Computed values

Compound & Space group & Functional & Result \\
\hline
monoclinic Rb$_2$LaInBr$_6$ & P2$_1$/c & r2SCAN+rVV10 & E$_f$ -1.8 eV per atom \\
orthorhombic CrSnF$_5$ & Immm & HSE06 & largest absolute integrated magnetization in any Cr atomic sphere 2.42 Bohr magnetons \\